Computed values

formula	space group	system	theory	remark	result
MgO$_9$Zr$_4$	C2/m	-	HSE06	-	high-frequency relative permittivity 4.19; optical refractive index 2.05; optical birefringence 0.118; reflectivity below the band gap 0.118; clamped-ion polarisability 20.3 Å³ per formula unit
Ga$_{10}$Se$_{62}$Si$_{28}$ glass	-	-	r²SCAN	a learned potential made the glass	zero-frequency dielectric constant 7.501
C$_{11}$H$_{10}$O$_3$	P2$_1$	-	r²SCAN+rVV10	-	average Bader volume of C 9.9 Å³; average Bader volume of H 6.3 Å³; average Bader volume of O 16.2 Å³
O$_5$Sb$_2$Sn$_2$	P2$_1$/c	-	r²SCAN	-	E$_f$ -1.44 eV per atom
Se$_4$SrTl$_2$U	P2/m	-	r²SCAN+rVV10	-	net spin moment 0.00 μB per atom
Ba$_2$S$_4$Ti	P2$_1$/m	-	HSE06	-	calculated band gap 3.30 eV
Bi$_2$CoFeO$_6$	Cm	(010) surface	r²SCAN	-	surface energy γ 0.97 J m-2
Mo$_2$O$_6$Sc	P2$_1$	-	r²SCAN+U	-	11 component of the elastic stiffness tensor in Voigt notation 320 GPa; 12 component of the elastic stiffness tensor in Voigt notation 185 GPa; 13 component of the elastic stiffness tensor in Voigt notation 144 GPa; 22 component of the elastic stiffness tensor in Voigt notation 274 GPa; 23 component of the elastic stiffness tensor in Voigt notation 168 GPa; 33 component of the elastic stiffness tensor in Voigt notation 360 GPa
Cu(100) (Fm$\bar{3}$m) covered by Ti$_8$Se$_3$(001) (C2/m)	-	-	r²SCAN+rVV10	-	W$_{sep}$ 2.91 J m-2; shortest nearest-neighbor distance across the interface 2.46 Å; work function of the film minus that of the substrate -0.916 eV
CaFGe	R$\bar{3}$m	-	r²SCAN	-	electron DOS effective mass 1.7 m_0; effective density of states in the conduction band at room temperature 5.5e+19 per cm³; splitting between the lowest and second-lowest conduction bands 0.67 eV; hole mass 1.1 m_0; DOS effective mass m*$_{DOS}$ (holes) 3.4 m_0; effective density of states in the valence band at room temperature 1.5e+20 per cm³
GeP	P$\bar{3}$m1	ultrathin sheet, 1L nanosheet	r²SCAN+D3(BJ)	-	energy of cleavage 0.29 J m-2
InSn$_4$V	P4/mcc	-	r²SCAN	-	density of states at the Fermi level 0.43 per eV per atom
huntite-type B$_4$Fe$_3$HoO$_{12}$	R32	-	r²SCAN+U	4f moments left out	net spin moment 0.00 μB per atom
CaIr$_2$P$_2$	P3$_2$21	-	r²SCAN	-	high-frequency relative permittivity 29.0; ε$_{ionic}$ 15.7; optical refractive index 5.39; optical birefringence 0.584; reflectivity below the band gap 0.472; clamped-ion polarisability 19.2 Å³ per formula unit
cubic O$_3$Y$_2$	-	F$_{\mathrm{O}}$–N$_{\mathrm{O}}$ center	HSE06	-	metastable acceptor ionization energy (0/-1) 5.41 eV; metastable (0/-1) CTL below the CBM 0.25 eV; metastable (-1/-2) CTL above the VBM 5.30 eV; metastable (-1/-2) CTL below the CBM 0.36 eV
Br$_6$CdMnTl$_2$	R$\bar{3}$	-	r²SCAN+U+rVV10	-	E$_f$ -1.05 eV per atom
GaIr$_3$Lu$_2$	R$\bar{3}$m	-	PBEsol	-	frequency of the lowest Γ-point optical mode (negative values denote imaginary frequencies) 44.20 1/cm; ρ$_{ph}$(300 K) in the ab plane 51.82 micro-ohm cm; 300 K lattice-scattering resistivity along c 19.01 micro-ohm cm; λ$_{ep}$ 0.509; mean free path of electrons at room temperature 4.294 nm
O$_{0.6667}$Ge$_{0.3333}$ glass	-	N$_{\mathrm{O}}$ center, mean value for the sites sampled	HSE06	this method missed its lab check; a learned potential made the glass; often inside a band	vertical defect level above E$_v$, charge state 0 to +1 -0.13 eV; vertical (Franck–Condon) 0 → +1 transition level below the CBM 5.39 eV
CrF$_6$KTl$_2$	Fm$\bar{3}$m	-	r²SCAN+U	-	net spin moment 0.30 μB per atom
SbSe$_2$	C2/m	initialized in the C2 phase	r²SCAN+D3(BJ)	-	average volume per atom 27.3 Å³ per atom
AgBa$_2$P	R3m	-	r²SCAN+rVV10 shifted to the HSE06 gap	-	real part of the refractive index at 589 nm with the electric field perpendicular to c 3.36; n$_c$(589 nm) 4.22
CuIr$_2$Sc$_4$	R$\bar{3}$m	-	r²SCAN	-	mean ε2 over 800–2500 nm (interband only, no Drude term) 22
Br$_6$In$_2$LiNp	P2$_1$/c	-	r²SCAN+U	-	local magnetic moment on Np 3.77 μ_B
B$_3$Ca$_4$LaO$_{10}$	Cm	-	r²SCAN	-	frequency ω of the strongest infrared-active mode 1248 1/cm; integrated intensity of the strongest infrared absorption band 2971 km/mol; total infrared absorption intensity 13645 km/mol; highest LO frequency of the IR-active modes 1354 1/cm